Simulation summary

Compound & Space group & System & Functional & Remark & Result & observed \\
\hline
WMoRuIr$_5$ intermetallic & Pmm2, #25 & - & r²SCAN & - & density of states within about 0.2 eV of the Fermi energy 0.602 states/eV per atom & - \\
SrAlF5 & P21/c & Si on Al's site, site 4e at 0.3 0.21 0.66 & r2SCAN with HSE06 band edges & - & (−1/+1) CTL above the VBM 7.74 eV; (−1/+1) CTL below the CBM 2.08 eV & - \\
Pb$_4$ZnS$_4$Se & R3m, #160 & - & r²SCAN & - & volume per atom 25.4 A^3/atom & - \\
Ca$_2$BiSbO$_6$ & R3, #146 & - & r²SCAN & - & computed energy gap of the non-polar reference 3.12 eV & - \\
ScAgGaSn intermetallic & Pmmm, #47 & - & r²SCAN & - & volume per atom 19.4 A^3/atom & - \\
CaSb2O6 & C2/m & - & r2SCAN+D3(BJ)-ATM & doubtful: it includes the strain energy of another functional's geometry & formation energy -1.98 eV/atom & - \\
Zn$_3$In$_5$ intermetallic & P$\bar{1}$, #2 & - & r²SCAN & - & mean atoms-in-molecules (AIM) charge on Zn -0.19 e; mean atoms-in-molecules (AIM) charge on In 0.11 e & - \\
GaHf$_3$N$_2$ (gallium hafnium nitride) & P6$_3$/mmc, #194 & - & r2SCAN+rVV10 & - & bulk modulus 202 GPa & - \\
Mg3Au2Ga4 & C2/m & - & r²SCAN & - & electronic density of states at the Fermi level N(E$_F$) 0.29 per eV per atom & - \\
AuInSb2 & P2/m & - & r2SCAN+rVV10 & - & main component V$_{zz}$ of the EFG tensor at In 2.78 ×10²¹ V/m²; η$_Q$(In) 0.08; absolute value of the nuclear quadrupole coupling constant of indium 51.8 MHz; highest zero-field quadrupole resonance frequency of the In nuclei 8.63 MHz; main component V$_{zz}$ of the EFG tensor at Sb 7.64 ×10²¹ V/m²; η$_Q$(Sb) 0.90 & - \\
AsP & P21/m & sheet, 3 layers & r2SCAN+D3(BJ) & - & energy of cleavage 0.32 J/m² & - \\
Ti$_3$SeCl$_7$ & P3, #143 & - & r2SCAN+U+rVV10 shifted to the HSE06 gap & - & n$_o$(589 nm) 2.44; c-axis refractive index at 589 nm 2.11 & - \\
InGaP2 & R-3m & (11-20) surface, 8.0 Å film & HISS+SOC & - & surface electron affinity 3.88 eV & - \\
theta-dinickel silicide (11$\bar{2}$4) & - & no spin & r²SCAN & - & vacuum work function 4.93 eV & Ni2Si (Pnma): work function = 4.94 eV \\
Pd5Pt3 & R-3m & - & r²SCAN & - & bulk modulus B 203 GPa & - \\
RhGa$_6$ intermetallic & Ccce, #68 & (111) face & PBEsol & - & surface formation energy 0.81 J/m² & - \\
Rb$_2$NaInP$_2$ (rubidium sodium indium phosphide) & Ibam, #72 & - & r2SCAN+rVV10 & - & electron effective mass along c 0.18 m₀; electron m* (∥ a) 0.20 m₀; electron effective mass along [010] 0.20 m₀ & - \\
monoclinic metaboric acid (HBO$_2$) & - & n-type carriers & r2SCAN with spin–orbit coupling & - & Seebeck coefficient α for a doping density of 1e+18/cm³ at 300 K -422 μV K⁻¹; Seebeck coefficient α for a doping density of 1e+19/cm³ at 300 K -229 μV K⁻¹; Seebeck coefficient α for a doping density of 1e+20/cm³ at 300 K -78 μV K⁻¹; Seebeck coefficient α for a doping density of 1e+21/cm³ at 300 K -32 μV K⁻¹ & - \\
Y$_8$CoZn$_2$ intermetallic & C2/m, #12 & - & r²SCAN & - & modulus of rigidity (G) 23.3 GPa; Young's modulus (Y) 60.5 GPa; ν 0.30; mass per unit volume 5.10 g/cm^3; bulk modulus B 50.6 GPa; A$_U$ 1.5 & - \\
ZrRhSi (zirconium rhodium silicide) & Pnma, #62 & - & r²SCAN & - & elastic constant C$_{44}$ 118 GPa; elastic constant C$_{55}$ 112 GPa; elastic constant C$_{66}$ 122 GPa & - \\
Li$_2$CoP$_2$O$_7$ & C2/c, #15 & - & r2SCAN+U & - & convex hull distance ΔE$_{hull}$ 25 meV/atom; mass per unit volume 2.74 g/cm^3 & - \\
diamond-cubic germanium & - & (Sb$_{\mathrm{Ge}}$ + P$_{\mathrm{Ge}}$) complex & HSE06 & shallow levels aren't counted & upper limit of the stable charge-state range 2 e; lowest stable charge state 0 e & - \\
Cs$_2$Nd$_2$PaSe$_6$ (cesium neodymium protactinium selenide) & C2/m, #12 & - & r2SCAN+rVV10 shifted to the HSE06 gap & 4f levels left out & computed optical absorption onset relative to E$_g$ 0.06 eV; energy at which direct absorption first reaches 10 per micrometre 4.24 eV; direct absorption coefficient at 589 nm 1.5 per μm; photovoltaic efficiency limit of a 0.5 μm film from direct optical transitions 15.6 % & - \\
RbMnSbTe3 & P21/m & - & r2SCAN+rVV10 shifted to the HSE06 gap & - & computed optical absorption onset relative to E$_g$ 0.34 eV; energy at which direct absorption first reaches 10 per micrometre 2.06 eV; direct absorption coefficient at 589 nm 12 per μm; photovoltaic efficiency limit of a 0.5 μm film from direct optical transitions 20.2 % & - \\